DFT results

Q: What does r2SCAN+rVV10 give for K2Li4BiSb (Pmm2, orthorhombic)?
A: The mean Bader basin volume (K) is 25.5 Å³, the mean Bader basin volume (Li) is 4.5 Å³, the mean Bader basin volume (Bi) is 77.5 Å³ and the mean Bader basin volume (Sb) is 75.3 Å³.

Task: estimate the r2SCAN+rVV10 result for CuVO(SeO3)2 (P21/c, monoclinic).
Answer: bulk over shear modulus 1.61, longitudinal sound speed 4.12 km/s, transverse sound speed 2.41 km/s, mean sound speed 2.67 km/s, Debye temperature 338 K and minimum lattice thermal conductivity 0.90 W/(m K)

Task: estimate the r2SCAN meta-GGA result for ZrPt3Zn2 (P-3m1, trigonal).
Answer: states at Fermi level with spin-orbit coupling 0.34 per eV per atom and cohesive energy with spin-orbit coupling 4.75 eV/atom

Q: What does r2SCAN meta-GGA give for HfZrAu4 (P4/mmm)?
A: The mean Bader charge (Hf) is 1.86 e, the mean Bader charge (Zr) is 1.77 e and the mean Bader charge (Au) is -0.91 e.